| crystal | symmetry | method | result |
|---|---|---|---|
| Y6Si2Bi | Immm | r2SCAN meta-GGA | 6p orbital population per Bi atom (occupied states) 3.7; occupied Bi 6p band center relative to the Fermi level -3.20 eV |
| ThRuAsN | P4/nmm | r2SCAN meta-GGA | 6d orbital population per Th atom (occupied states) 1.9; occupied Th 6d band center relative to the Fermi level -3.34 eV; 5f orbital population per Th atom (occupied states) 0.6; occupied Th 5f band center relative to the Fermi level -2.17 eV; 4d orbital population per Ru atom (occupied states) 7.5; occupied Ru 4d band center relative to the Fermi level -2.30 eV |